MgLu₂SiO₆ (R3̄, no. 148)
functional: SCAN+rVV10
unit cell volume (hexagonal axes): 298.3 Å³
number of formula units Z: 3